Simulation summary

When B6Sb (space group P-3m1) is calculated with the learned potential PET-MAD, at its own relaxed structure and not DFT's, the equilibrium volume predicted by a machine-learned interatomic potential is 12.00 Å³ per atom, the E_f (MLIP energies, MLIP-relaxed geometries) is 0.130 eV/atom and the formation energy with respect to competing phases, with relaxations and energies from the same ML interatomic potential is 157 meV per atom.